According to PBEsol, rhombohedral Cu3SnS5 in R3m, No. 160 has a magnetic moment per formula unit of 0.00 μB.
According to r²SCAN, Y2TiCoSi2 in P-4m2 (remark: doubtful; another spin order may be lower) has a magnetic moment per formula unit of 1.57 μB.
At the PBEsol level, rhombohedral Mn5Al2 in R-3m, No. 166 (remark: doubtful) shows a magnetic moment per formula unit of 0.28 μB.
At the r²SCAN+U level, monoclinic Ni6OF11 in Cm, No. 8 shows a magnetic moment per formula unit of 0.00 μB.